Compound; Symmetry; Case; Functional; E_f (close antisite pair) [eV]
N₅ScZr₄; I4/m, No. 87; pair of Sc_Zr and Zr_Sc antisite defects, charge: 0; r²SCAN; 0.06